- trigonal Al₂Ga₃TlP₆ (P3m1): r2SCAN volume of the unit cell (Z = 1) 257.2 Å³
- hexagonal Ir₃Co₂ (P6₃/mmc): r2SCAN volume of the unit cell (10 atoms) 130.9 Å³, volume per atom 13.09 Å³
- tetragonal IrRuSi₂ (P4/mmm): PET-OMat-S (machine-learned potential) volume of the unit cell (4 atoms) 52.54 Å³, volume per atom 13.14 Å³
- rhombohedral PbSrCl₆ (R3̄): PBEsol volume of the unit cell (hexagonal axes, Z = 3) 760.7 Å³, volume per atom 31.70 Å³
- monoclinic Sn₄Ni₃Co₃TeS₃ (Cm): PBEsol volume of the unit cell (28 atoms) 447.7 Å³, volume per atom 15.99 Å³
- orthorhombic Be₇Cu₂Te₈ (Imm2): r2SCAN volume of the unit cell 762.3 Å³, number of formula units Z 2
- monoclinic Ni₃Cu₅Pt₆Co₂ (C2): PBEsol (remark: doubtful: it relaxed to a cell whose proportions differ from the given one's by over 8%) volume of the unit cell (Z = 2) 401.9 Å³
- cubic Li₄Br₃Cl (Pm3̄m): PET-OMAD-S (machine-learned potential) volume of the unit cell 152.1 Å³, number of formula units Z 1